DFT results

| Compound | Symmetry | Method | Result |
|---|---|---|---|
| GaBSb$_2$ | P3m1 | PET-OMAD-S (machine-learned potential) | cell volume V (Z = 2) 181.7 Å³; volume per atom 22.71 Å³ |
| Zn$_4$S$_2$SeTe | P4mm | AM05 | unit cell volume 158.6 Å³; number of formula units Z 1 |
| Al2TeSe | R3m | PET-MAD-S 1.6+D3(BJ) (machine-learned potential) | unit cell volume (hexagonal axes, 12 atoms) 334.9 Å³ |
| NbTi2MoS8 | P-6m2 | GFN1-xTB (tight binding) | cell volume (12 atoms) 202.7 Å³; volume per atom 16.89 Å³ |
| ErCu2Ge2 | I4/mmm | r²SCAN | unit cell volume 163.8 Å³; number of formula units Z 2 |
| ZnRuTi$_2$ | P4/mmm | GGA-PBEsol | cell volume V 58.11 Å³; number of atoms in the cell 4 |
| MnTi$_2$B$_2$ | Cmmm | HSE | cell volume V (Z = 2) 103.2 Å³ |
| ZnSc$_8$ | I4/mmm | r²SCAN | cell volume 425.7 Å³; number of formula units Z 2; volume per atom 23.65 Å³ |
| FeMnNi | P3m1 | PET-OMat-S (machine-learned potential) | unit cell volume 31.98 Å³; number of atoms in the cell 3 |
| Sn$_4$TaS$_7$Se$_3$ | P3m1 | r2SCAN+D3(BJ) | volume of the unit cell 347.1 Å³; number of formula units Z 1; volume per atom 23.14 Å³ |
| AlIrSc$_2$ | Fm-3m | r²SCAN | unit cell volume 283.5 Å³; number of atoms in the cell 16; volume per atom 17.72 Å³ |
| Ta$_2$Si | I4/mcm | HISS | unit-cell volume 190.2 Å³; number of atoms in the cell 12 |
| SnHfMg$_2$O$_6$ | R3 | SevenNet-0 (machine-learned potential) | conventional cell volume (hexagonal axes, Z = 3) 349.1 Å³ |
| MoTi$_2$Si$_2$N$_6$ | P6$_3$/mmc | r²SCAN | cell volume (Z = 2) 224.4 Å³ |
| FeCrB$_2$ | I4$_1$md | GGA-PBE | conventional cell volume (16 atoms) 131.7 Å³ |
| AuSrO$_2$ | R-3m | HSE | conventional cell volume (hexagonal axes) 240.5 Å³; number of formula units Z 3 |